* cesium tin selenide (CsSnSe3) (space group P-1): r2SCAN+rVV10 elastic constant (C11) 63.5 GPa, elastic constant (C12) 8.6 GPa, elastic constant (C13) 25.7 GPa, elastic constant (C22) 15.8 GPa, elastic constant (C23) 11.9 GPa, elastic constant (C33) 38.8 GPa
* titanium vanadium oxide (TiV3O9) (space group Cc): r2SCAN+U elastic constant (C11) 67.3 GPa, elastic constant (C12) 27.9 GPa, elastic constant (C13) 11.3 GPa, elastic constant (C22) 93.9 GPa, elastic constant (C23) 36.9 GPa, elastic constant (C33) 74.2 GPa
* HfZr2Pd4As4 (space group Pm): DFT (r2SCAN) elastic constant (C11) 176 GPa, elastic constant (C12) 102 GPa, elastic constant (C13) 89.3 GPa, elastic constant (C22) 199 GPa, elastic constant (C23) 111 GPa, elastic constant (C33) 245 GPa
* barium gold aluminum germanide (Ba2Au2Al6Ge3) (space group I4mm): DFT (r2SCAN) elastic constant (C11) 123 GPa, elastic constant (C12) 33.0 GPa, elastic constant (C13) 41.3 GPa, elastic constant (C33) 73.8 GPa, elastic constant (C44) 23.4 GPa, elastic constant (C66) 35.4 GPa
* zirconium copper nitride (Zr2CuN) (space group Cmcm): DFT (r2SCAN) elastic constant (C11) 297 GPa, elastic constant (C12) 94.4 GPa, elastic constant (C13) 102 GPa, elastic constant (C22) 275 GPa, elastic constant (C23) 96.5 GPa, elastic constant (C33) 342 GPa
* Fe2GeS4 (space group Pnma): DFT (r2SCAN) elastic constant (C44) 23.2 GPa, elastic constant (C55) 28.1 GPa, elastic constant (C66) 23.9 GPa
* intermetallic ScPd2Ga (space group P63/mmc): DFT (r2SCAN) elastic constant (C11) 193 GPa, elastic constant (C12) 118 GPa, elastic constant (C13) 99.3 GPa, elastic constant (C33) 186 GPa, elastic constant (C44) 30.1 GPa
* potassium telluride (K5Te3) (space group I4/m): r2SCAN+rVV10 elastic constant (C11) 33.8 GPa, elastic constant (C12) 12.0 GPa, elastic constant (C13) 9.8 GPa, elastic constant (C33) 32.0 GPa, elastic constant (C44) 10.0 GPa, elastic constant (C66) 14.1 GPa
* intermetallic Cr2Pd9Au (space group P4/mmm): DFT (r2SCAN) elastic constant (C11) 209 GPa, elastic constant (C12) 151 GPa, elastic constant (C13) 152 GPa, elastic constant (C33) 208 GPa, elastic constant (C44) 76.5 GPa, elastic constant (C66) 80.5 GPa
* intermetallic CaZr2Zn6 (space group P6/mmm): DFT (r2SCAN) elastic constant (C11) 189 GPa, elastic constant (C12) 42.9 GPa, elastic constant (C13) 55.8 GPa, elastic constant (C33) 122 GPa, elastic constant (C44) 53.6 GPa
* intermetallic Au3Zn8 (space group C2/m): DFT (r2SCAN) elastic constant (C44) 34.7 GPa, elastic constant (C55) 40.8 GPa, elastic constant (C66) 60.8 GPa, elastic constant (C15) -9.2 GPa, elastic constant (C25) 2.2 GPa, elastic constant (C35) -1.5 GPa
* lanthanum gold germanide (La2AuGe3) (space group C2/m): DFT (r2SCAN) elastic constant (C11) 104 GPa, elastic constant (C12) 51.4 GPa, elastic constant (C13) 49.7 GPa, elastic constant (C22) 166 GPa, elastic constant (C23) 51.9 GPa, elastic constant (C33) 171 GPa